| Compound | Symmetry | Case | Functional | Result |
|---|---|---|---|---|
| tetragonal intermetallic LaCu2Ga2 | I4/mmm, tetragonal | - | r2SCAN meta-GGA | energy above hull 49 meV/atom; cohesive energy 3.92 eV/atom; states at Fermi level 0.55 per eV per atom; unenhanced Sommerfeld coefficient 6.50 mJ/(mol K²); density 7.33 g/cm³ |
| cubic intermetallic V6InSn | Pm-3, cubic | double counting: fixed, bands: pbesol, kelvin: 600 | PBEsol+DMFT at 600 K with a fixed double counting | magnetic ions' share of the states at the poorer edge of the gap by DMFT, taken as 0 if there is no gap or a wide band sets it 0.00 %; electronic heat capacity coefficient by DMFT 65.6 mJ/(mol K²) |
| monoclinic Li3Cu2O4 (lithium copper oxide) | C2/m, monoclinic | - | PBEsol+DMFT | electronic heat capacity coefficient γ 29.943 mJ/(mol K²) |
| orthorhombic Hf3GeN | Cmcm, orthorhombic | - | r2SCAN meta-GGA | energy above hull 0.0 meV/atom; cohesive energy 6.77 eV/atom; states at Fermi level 0.40 per eV per atom; unenhanced Sommerfeld coefficient 4.75 mJ/(mol K²); density 12.82 g/cm³; formation energy with spin-orbit coupling -1.219 eV/atom |
| ScHf3Fe8 | R3m | - | r2SCAN meta-GGA | energy above hull 0.0 meV/atom; cohesive energy 5.28 eV/atom; states at Fermi level 0.50 per eV per atom; unenhanced Sommerfeld coefficient 14.2 mJ/(mol K²); density 9.81 g/cm³; formation energy with spin-orbit coupling -0.243 eV/atom |
| Sc2WO6 | P42/mnm | - | r2SCAN meta-GGA | vibrational entropy (50 K) 8.1 J/(mol K); vibrational entropy (100 K) 33.3 J/(mol K); vibrational entropy (200 K) 99.0 J/(mol K); vibrational entropy (298 K) 159.3 J/(mol K); vibrational entropy (600 K) 292.5 J/(mol K); vibrational entropy (1000 K) 401.4 J/(mol K) |
| Ti2V11 | R-3m | - | r2SCAN meta-GGA | energy above hull 107 meV/atom; cohesive energy 4.57 eV/atom; states at Fermi level 1.33 per eV per atom; unenhanced Sommerfeld coefficient 40.8 mJ/(mol K²); density 5.84 g/cm³ |
| cubic Ta3Co3C (tantalum cobalt carbide) | Fd-3m, cubic | - | r2SCAN meta-GGA | energy above hull 57 meV/atom; cohesive energy 6.82 eV/atom; states at Fermi level 0.95 per eV per atom; unenhanced Sommerfeld coefficient 15.68 mJ/(mol K²); density 13.41 g/cm³; formation energy with spin-orbit coupling -0.308 eV/atom |